Task: estimate the HSE06, intrinsic part, bands filled at 300 K result for tetragonal IrGaGe (P4mm).
Answer: spin Hall conductivity in HSE06 708 ħ/e S/cm and spin Hall conductivity in HSE06 with the spin along its own flow 6 ħ/e S/cm